hybrid DFT (HSE06) predicts that Zn2NiAsO6 [C2/c] has a largest absolute integrated magnetization in any Ni atomic sphere of 0.91 μB.
hybrid DFT (HSE06) gives CuN4O10 [P21/m] a largest absolute integrated magnetization in any Cu atomic sphere of 0.76 μB.
hybrid DFT (HSE06) gives Ba2CoRuO6 [C2/m] a largest absolute integrated magnetization in any Co atomic sphere of 3.00 μB, a largest absolute integrated magnetization in any Ru atomic sphere of 1.54 μB and a largest absolute integrated magnetization in any O atomic sphere of 0.26 μB.
hybrid DFT (HSE06) gives TiNb2Te4Se2 [R3m] a largest absolute integrated magnetization in any Nb atomic sphere of 0.67 μB.